First-principles data

Q: What does PET-OMat-S (machine-learned potential) give for AuIn2Sb (Amm2) (remark: doubtful: it relaxed to a cell whose proportions differ from the given one's by over 8%)?
A: The unit cell volume (Z = 2) is 229.0 Å³ and the volume per atom is 28.62 Å³.